Calculated properties

Q: What does r2SCAN give for Ga2AlN2P (space group No. 156) ((11-20)-plane biaxial strain: +2%)?
A: The strain along the (11-20) plane normal is -1.125 %.